{"formula": "UCoSb", "sg": "F-43m", "xc": "r2SCAN", "remark": "doubtful", "cell volume (Z = 4) [Å³]": 253.3, "volume per atom [Å³]": 21.11}
{"formula": "BaCu2Sb2", "sg": "P4/nmm, No. 129", "xc": "r2SCAN", "cell volume [Å³]": 236.2, "number of formula units Z": 2}
{"formula": "TaNb2Te4S2", "sg": "P3m1", "xc": "r2SCAN+rVV10", "cell volume [Å³]": 228.0, "number of atoms in the cell": 9}
{"formula": "α′-Ag3In", "xc": "r2SCAN", "cell volume (4 atoms) [Å³]": 73.48}